According to PET-OMat-S (machine-learned potential), Zn2Pd3Nb (P4/mmm) has a cell volume per atom of 15 Å³ per atom.
According to rVV10, GaInS2Se (Cmc21) (-0.75% axial strain in the [010] direction) has a lowest zone-center optical phonon frequency (negative if imaginary) of 37.17 1/cm.
At the PET-OMat-S (machine-learned potential) level, Pd5Ge (C2/m) (lattice parameters set to Cu5Ge values) shows a lowest zone-center optical phonon frequency (negative if imaginary) of 121.5 1/cm.
According to r2SCAN, CoGdSi (P4/nmm) has a G of 64.3 GPa, a Young's modulus of 156 GPa, a transverse contraction ratio of 0.22, a calculated density of 7.71 g/cm³, a hydrostatic bulk modulus of 90.2 GPa and a universal anisotropy index A^U of 1.2.
According to HSE06, CrZnSF5 (P1) has a maximum absolute site-projected moment within Cr spheres of 2.41 μ_B.
According to r2SCAN with HSE06 band edges, interstitial H in Cu2MgTiS4 (I-42m) (in the growth that favours it most) has an energy of defect formation with the Fermi level at the gap centre of 1.49 eV.
At the r2SCAN level, SnCa5S6 (C2/m) (300 K) shows a lattice thermal conductivity of 4.5 W m⁻¹ K⁻¹, an isotopically pure κph of 4.6 W m⁻¹ K⁻¹, a lattice contribution to the thermal conductivity with 100 nm grains of 3.2 W m⁻¹ K⁻¹, a phonon thermal diffusivity Dph of 2.8 mm²/s, a CV of 1.64 MJ/(m³ K) and an anharmonic phonon linewidth as a percentage of phonon frequency (weighted by heat capacity) of 1.7.
At the r2SCAN with HSE06 band edges level, interstitial S in KNaS (Pnma) (in the growth that favours it most) (remark: further charges may be stable) shows an E_f(q = +1, EF = E_VBM) of 1.06 eV, an E_f(q = 0, EF = E_VBM) of 0.93 eV, an E_f(q = -1, EF = E_VBM) of 3.87 eV and an E_f(q = -2, EF = E_VBM) of 7.62 eV.
According to r2SCAN, Ta2Ti4Si3C3 (C2/c) has an orbital-resolved DOS at EF for Ti 3d (eV⁻¹ per Ti atom) of 0.59, an orbital-resolved DOS at EF for Ta 5d (eV⁻¹ per Ta atom) of 0.47, an orbital-resolved DOS at EF for Si 3p (eV⁻¹ per Si atom) of 0.17 and an orbital-resolved DOS at EF for C 2p (eV⁻¹ per C atom) of 0.054.
At the r2SCAN with HSE06 band edges level, a native vanadium interstitial in α-magnesium pyrovanadate (defect formation energy minimized over growth conditions) shows an E_f(q = +5, EF = E_VBM) of -6.25 eV, an E_f(q = +2, EF = E_VBM) of -3.41 eV and an E_f(q = 0, EF = E_VBM) of 2.82 eV.
At the r2SCAN level, Al3CoPt (P21/m) shows an avg. distance from Co to its 11 NNs of 2.562 Å.
According to PET-OMAD-S (machine-learned potential), Ca2SrAs2P (Amm2) has a formation energy from the elements of -1.1 eV atom⁻¹.
According to HSE06, Pu2LiRbSe4 (Cmcm) has a calculated band gap of 1.7 eV.
According to r2SCAN+rVV10, non-crystalline Hf0.7Al0.22Zr0.08O1.15N0.493 (remark: a learned potential made the glass) has a specific heat capacity in the harmonic approximation at 100 K of 0.119 kJ/(kg K), a specific heat capacity in the harmonic approximation at 150 K of 0.180 kJ/(kg K), a specific heat capacity in the harmonic approximation at 200 K of 0.229 kJ/(kg K), a specific heat capacity in the harmonic approximation at 250 K of 0.268 kJ/(kg K), a specific heat capacity in the harmonic approximation at 300 K of 0.297 kJ/(kg K) and a specific heat capacity in the harmonic approximation at 400 K of 0.334 kJ/(kg K).
According to r2SCAN, RuPtO4 (I41md) has an average Bader charge of Pt of 1.73 e, an average Bader charge of Ru of 1.91 e and an average Bader charge of O of -0.91 e.
According to r2SCAN, Cr3B4 (Immm) has a formation energy from the elements of -0.4 eV atom⁻¹. In experiments on it, the formation enthalpy is -281.2 kJ/mol (orthorhombic, 298 K).
According to r2SCAN+rVV10, ScP2S6 (R3) (600 K) (remark: metallic, and in good metals electrons carry most of the heat; the lattice part leaves out scattering by electrons, so may be too high) has a phonon thermal conductivity in the a direction inside one 100 nm grain of 1.6 W m⁻¹ K⁻¹, a grain-interior phonon thermal conductivity parallel to b at 100 nm grain size of 1.6 W m⁻¹ K⁻¹ and a grain-interior phonon thermal conductivity parallel to c at 100 nm grain size of 0.53 W m⁻¹ K⁻¹.
According to the study of a defect in DD-RSH-CAM (with r2SCAN's lattice and size correction), substitutional silver on the calcium site (AgCa) in Ca2SnO4 (calcium orthostannate) (Pbam) has a donor level below the CBM (DD-RSH-CAM) of 4.19 eV, a defect acceptor ionization energy EA − EV from DD-RSH-CAM of 2.64 eV and a deepest defect level from the nearest band edge (DD-RSH-CAM) of 2.64 eV.
At the r2SCAN+rVV10 with HSE06 band edges level, the LiBr(100)/GeS(001) interface shows a valence band discontinuity ΔEv (positive if higher in the film) of -2.01 eV and a conduction band discontinuity ΔEc (positive if higher in the film) of 2.43 eV.
At the MS-B86bl level, Nb2Zr3C4 (C2/m) (lattice parameters set to Ti3Nb2C4 values) shows a DOS within ~0.2 eV of EF of 0.298 states/eV per atom.
According to r2SCAN+rVV10 with HSE06 band edges, substitutional lithium on the cadmium site (LiCd) in ordered Mg0.5Cd0.5Te (I-42d) (remark: further charges may be stable) has a number of unpaired electrons in the 0 charge state of 1 and a number of unpaired electrons in the -1 charge state of 0.00.
According to r2SCAN, Rh2ReTi3 (P4/mmm) has a Vzz at the Re nucleus of 17.4 ×10²¹ V/m², a Re-site field-gradient asymmetry parameter of 0.00, a magnitude of CQ(Re) of 817 MHz, a highest zero-field quadrupole resonance frequency of the Re nuclei of 245 MHz, a Vzz at the Rh nucleus of -5.13 ×10²¹ V/m² and a Rh-site field-gradient asymmetry parameter of 0.00.
At the r2SCAN+rVV10 level, ScCa4Se5 (I4/mmm) shows an average Bader charge of Ca of 1.47 e, an average Bader charge of Sc of 1.65 e and an average Bader charge of Se of -1.51 e.
According to r2SCAN+rVV10, IrO2(100)/NdScO3(100) (remark: this method failed a lab check: work of separation) has a work of separation of 2.91 J/m².
According to r2SCAN, Y3Ni2Ge4 (C2/m) has a 400–700 nm absorption cross section per volume of a sphere in water in the small-particle limit of 17 μm²/μm³ and a 700–1350 nm absorption cross section per volume of a sphere in water in the small-particle limit of 6.8 μm²/μm³.
According to r2SCAN, Al7Au3Tm (R-3c) has an average Bader volume per Tm atom of 16.0 Å³, an average Bader volume per Au atom of 36.1 Å³ and an average Bader volume per Al atom of 10.0 Å³.
According to r2SCAN, Ti6Fe5Ir (Cmmm) has a density of states at the Fermi energy of 0.48 per eV per atom.
At the r2SCAN+rVV10 level, CrLaCl2F4 (I4/mmm) (alternating spin-up and spin-down (101) planes) shows a calculated band gap of 2.8 eV.
According to r2SCAN, GaRh6Co (C2/m) has a largest magnetic moment from the spin density integrated over an atomic sphere of 2.16 μ_B.
At the r2SCAN level, Cr3MnB4 (Pmm2) shows an average Bader volume per Cr atom of 8.7 Å³, an average Bader volume per Mn atom of 8.8 Å³ and an average Bader volume per B atom of 7.9 Å³.
According to r2SCAN, Re7Pt (P-6m2) has a cell volume per atom of 15 Å³ per atom.
At the r2SCAN level, AlZr3 (Pm-3n) shows a formation energy from the elements of -0.3 eV atom⁻¹.